First-principles data

orthorhombic intermetallic BaPd2Ga in Pmmn
functional: DFT (r2SCAN)
C44: 15.1 GPa
C55: 9.2 GPa
C66: 28.9 GPa

Ba3Zn4Ga2 in C2/m
functional: DFT (r2SCAN)
C11: 43.5 GPa
C12: 25.1 GPa
C13: 24.3 GPa
C22: 56.3 GPa
C23: 29.1 GPa
C33: 52.2 GPa

orthorhombic lithium orthotitanate (Li4TiO4) in Cmcm
functional: DFT (r2SCAN)
C44: 51.5 GPa
C55: 47.3 GPa
C66: 30.5 GPa

Nb7P4 in C2/m
functional: DFT (r2SCAN)
C11: 343 GPa
C12: 146 GPa
C13: 151 GPa
C22: 330 GPa
C23: 141 GPa
C33: 350 GPa

monoclinic Ag2TaF8 (silver tantalum fluoride) in C2/m
functional: r2SCAN+rVV10
C11: 89.7 GPa
C12: 20.1 GPa
C13: 50.6 GPa
C22: 75.9 GPa
C23: 11.9 GPa
C33: 114 GPa

tetragonal intermetallic Hf2CuAu3 in P4mm
functional: DFT (r2SCAN)
remark: elastically unstable
C11: 170 GPa
C12: 175 GPa
C13: 130 GPa
C33: 274 GPa
C44: 62.0 GPa
C66: 109 GPa

Zr2Mn2C3 in C2/m
functional: DFT (r2SCAN)
C44: 124 GPa
C55: 92.5 GPa
C66: 166 GPa
C15: 11.7 GPa
C25: -19.0 GPa
C35: -10.1 GPa

monoclinic YRuO4 (yttrium ruthenium oxide) in P2_1/c
functional: DFT (r2SCAN)
remark: elastically unstable
C44: 104 GPa
C55: 63.8 GPa
C66: -30.7 GPa
C15: 6.0 GPa
C25: 17.1 GPa
C35: -8.6 GPa

orthorhombic Ta2NbGe6 (tantalum niobium germanide) in C222
functional: DFT (r2SCAN)
C44: 113 GPa
C55: 112 GPa
C66: 110 GPa

Mg2SnGeN4 in Pmn21
functional: DFT (r2SCAN)
C11: 292 GPa
C12: 93.9 GPa
C13: 77.1 GPa
C22: 260 GPa
C23: 89.7 GPa
C33: 260 GPa

tetragonal La2Ni3AgAs4 (lanthanum nickel silver arsenide) in P-4m2
functional: DFT (r2SCAN)
C11: 168 GPa
C12: 81.6 GPa
C13: 85.1 GPa
C33: 170 GPa
C44: 59.0 GPa
C66: 39.9 GPa

orthorhombic intermetallic YFe2Al10 in Cmcm
functional: DFT (r2SCAN)
C44: 79.3 GPa
C55: 76.5 GPa
C66: 58.4 GPa

tetragonal intermetallic La2Pd4Zn3Ga in P-4m2
functional: DFT (r2SCAN)
C11: 113 GPa
C12: 84.2 GPa
C13: 99.4 GPa
C33: 125 GPa
C44: 23.5 GPa
C66: 4.1 GPa

SrMg3Al in P21/m
functional: DFT (r2SCAN)
C11: 58.3 GPa
C12: 18.1 GPa
C13: 20.7 GPa
C22: 60.9 GPa
C23: 25.9 GPa
C33: 51.1 GPa

orthorhombic BaPt5Si2 (barium platinum silicide) in Immm
functional: DFT (r2SCAN)
C44: 44.3 GPa
C55: 82.1 GPa
C66: 57.2 GPa

cubic Rh2CuSb (rhodium copper antimonide) in Fm-3m
functional: DFT (r2SCAN)
remark: elastically unstable
C12: 242 GPa
C44: 94.1 GPa